- Zn4Ni5Mo (P4/mmm): r²SCAN mean net atomic charge of Mo from Bader analysis 0.50 e, mean net atomic charge of Ni from Bader analysis -0.28 e, mean net atomic charge of Zn from Bader analysis 0.22 e
- MgTlRbCl6 (P312): r2SCAN+rVV10 mean net atomic charge of Rb from Bader analysis 0.89 e, mean net atomic charge of Tl from Bader analysis 1.41 e, mean net atomic charge of Mg from Bader analysis 1.74 e, mean net atomic charge of Cl from Bader analysis -0.67 e
- HfIr (P21/m): r²SCAN mean net atomic charge of Hf from Bader analysis 1.74 e, mean net atomic charge of Ir from Bader analysis -1.74 e
- Zr4CuS8 (F-43m): r²SCAN mean net atomic charge of Cu from Bader analysis 0.63 e, mean net atomic charge of Zr from Bader analysis 2.13 e, mean net atomic charge of S from Bader analysis -1.14 e
- AlPt2Mg3La2 (Cm): r²SCAN mean net atomic charge of La from Bader analysis 1.27 e, mean net atomic charge of Mg from Bader analysis 1.15 e, mean net atomic charge of Pt from Bader analysis -3.29 e, mean net atomic charge of Al from Bader analysis 0.58 e
- NiFe6Ge6 (Immm): r²SCAN mean net atomic charge of Fe from Bader analysis 0.18 e, mean net atomic charge of Ni from Bader analysis 0.13 e, mean net atomic charge of Ge from Bader analysis -0.20 e
- Mo2W5V (I4/mmm): r²SCAN mean net atomic charge of V from Bader analysis 0.87 e, mean net atomic charge of W from Bader analysis -0.19 e, mean net atomic charge of Mo from Bader analysis 0.05 e
- RuCu2Pb2Sr2O8Cl (P4/mmm): r2SCAN+U mean net atomic charge of Sr from Bader analysis 1.65 e, mean net atomic charge of Pb from Bader analysis 1.32 e, mean net atomic charge of Cu from Bader analysis 1.16 e, mean net atomic charge of Ru from Bader analysis 2.14 e, mean net atomic charge of O from Bader analysis -1.20 e, mean net atomic charge of Cl from Bader analysis -0.77 e
- Rh2Sr3Ge7 (Cmmm): r²SCAN mean net atomic charge of Sr from Bader analysis 1.35 e, mean net atomic charge of Rh from Bader analysis -0.88 e, mean net atomic charge of Ge from Bader analysis -0.33 e
- AgLaSrS3 (P21/m): r2SCAN+rVV10 mean net atomic charge of Ag from Bader analysis 0.28 e, mean net atomic charge of Sr from Bader analysis 1.53 e, mean net atomic charge of La from Bader analysis 1.90 e, mean net atomic charge of S from Bader analysis -1.24 e
- Na2UTe2O10 (C2/m): r²SCAN mean net atomic charge of Na from Bader analysis 0.91 e, mean net atomic charge of U from Bader analysis 3.06 e, mean net atomic charge of Te from Bader analysis 3.40 e, mean net atomic charge of O from Bader analysis -1.17 e
- Sn2Pd2NbSc (Pmn21): r²SCAN mean net atomic charge of Sc from Bader analysis 1.61 e, mean net atomic charge of Nb from Bader analysis 1.29 e, mean net atomic charge of Pd from Bader analysis -1.37 e, mean net atomic charge of Sn from Bader analysis -0.08 e
- Cu2CdI2Br2 (P2): r2SCAN+rVV10 mean net atomic charge of Cu from Bader analysis 0.45 e, mean net atomic charge of Cd from Bader analysis 0.90 e, mean net atomic charge of I from Bader analysis -0.37 e, mean net atomic charge of Br from Bader analysis -0.54 e
- V3NbC2P2 (P3m1): r²SCAN mean net atomic charge of Nb from Bader analysis 1.51 e, mean net atomic charge of V from Bader analysis 1.40 e, mean net atomic charge of C from Bader analysis -1.74 e, mean net atomic charge of P from Bader analysis -1.11 e
- BP3N6 (P21/c): r²SCAN mean net atomic charge of B from Bader analysis 2.31 e, mean net atomic charge of P from Bader analysis 3.64 e, mean net atomic charge of N from Bader analysis -2.20 e
- Al2ZnTe4 (I-4): r2SCAN+rVV10 mean net atomic charge of Zn from Bader analysis 0.59 e, mean net atomic charge of Al from Bader analysis 1.99 e, mean net atomic charge of Te from Bader analysis -1.14 e